Calculated properties

With r2SCAN, we obtain for ordered Cs₁.₅Rb₀.₅S (P4̄m2, no. 115) (remark: without LO-TO splitting) a top zone-centre optical mode of 176 cm^-1.
With r2SCAN, we obtain for Cr₅Si (Cmmm, no. 65) an E_form of -0.1 eV atom⁻¹.
With vdW-DF-cx, we obtain for La₂RuCuZn₄ (Amm2, no. 38) a calculated band gap E_g of 0.0 eV.
With r2SCAN, we obtain for BaCoRuP₂ (I4̄m2, no. 119) a bulk modulus B of 101 GPa.
Calculations on TiNiGe (Pnma, no. 62) with r²SCAN with spin–orbit coupling (remark: The undoped crystal's own electrons and holes change the coefficient by 10 μV/K or more up to 10²¹ per cm³ at 300 K, up to 10²¹ at 600 K and up to 10²¹ at 900 K, and the second set's often at heavier doping and lower temperature too. Those values, of which some even have their sign reversed, hang on the overlap, and on giving electrons and holes the same relaxation time. HSE06 gives these bands no gap) yield an undoped thermopower at 300 K with ∇T along c of -58 μV K⁻¹, an undoped thermopower at 600 K with ∇T along c of -70 μV K⁻¹ and an undoped thermopower at 900 K with ∇T along c of -73 μV K⁻¹.
Calculations on W₂MoTe₂S₄ (P3m1, no. 156) with r²SCAN+rVV10 yield an average QTAIM atomic volume of W of 13.3 Å³, an average QTAIM atomic volume of Mo of 15.0 Å³, an average QTAIM atomic volume of Te of 28.4 Å³ and an average QTAIM atomic volume of S of 22.6 Å³.
Calculations on LaRhPO (P4/nmm, no. 129) with r2SCAN yield a 5d orbital population per La atom (occupied states) of 1.4, an occupied La 5d band centre relative to E_F of -4.43 eV, a 4f orbital population per La atom (occupied states) of 0.2, an occupied La 4f band centre relative to E_F of -3.58 eV, a 4d orbital population per Rh atom (occupied states) of 8.3 and an occupied Rh 4d band centre relative to E_F of -3.78 eV.
With r2SCAN, we obtain for ZrPtZn₂ (F4̄3m, no. 216) a Drude plasma frequency of 2.91 eV, a r.m.s. Fermi speed of 3.50 ×10⁵ m/s and a ρλ of 23.9 ×10⁻¹⁶ Ω m².
With r2SCAN, we obtain for AlTi₄Se₄S₄ (F4̄3m, no. 216) a shear modulus of 32 GPa and an elastic modulus of 81 GPa.
With PBEsol, we obtain for BaLaFeTaO₆ (I4̄, no. 82) (-2.4% uniaxial strain along [100]) an electronic density of states near the Fermi level (within about 0.2 eV) of 0.388 states/eV per atom, a spin polarization P close to the Fermi level of -100 %, a largest local spin magnetic moment μ_spin of 3.559 μ_B, an E_strained − E_unstrained of 4.162 meV atom⁻¹ and a uniaxial stress σ (positive in tension) of -4.171 GPa.
With r2SCAN, we obtain for Li₃Tm₂ScSe₆ (C2/m, no. 12) a hole effective mass m_h* normal to the (001) plane of 0.52 m_e, a hole effective mass along b of 1.1 m_e and a hole effective mass along a of 1.1 m_e.
Calculations on defect chalcopyrite MnGa₂Se₄ (at 300 K) with r2SCAN yield a phonon frequency at 50% of cumulative κ_lat (grain size 100 nm) of 46 cm^-1 and a phonon frequency at 90% of cumulative κ_lat (grain size 100 nm) of 90 cm^-1.
Calculations on a vacancy on the W sublattice adjacent to a vacancy on the W sublattice (VW–VW) in 2H-WSe₂ with HSE06 yield a complex binding energy (> 0 is attractive) for Fermi energy at the valence band edge of 2.63 eV and a complex binding energy (> 0 is attractive) for neutral pair from neutral constituents of 2.63 eV.
Calculations on C₁₆H₁₂K₂N₄O₂₂U (P1̄, no. 2) with r²SCAN+U yield an energy above the convex hull of 137 meV atom⁻¹ and a D_calc of 2.36 g/cc.
Calculations on the (010) Ba₂ZnTeO₆ surface (C2/m, no. 12) with r2SCAN yield a surface energy of 0.9 J/m^2.
Calculations on BaCaFeSe₃ (Cmcm, no. 63) with r²SCAN+rVV10 shifted to the HSE06 gap yield a refractive index along the a axis at 589 nm of 2.47, an index of refraction for b-polarized light (589 nm) of 2.52 and a refractive index for 589 nm light polarised parallel to the c-axis of 2.40.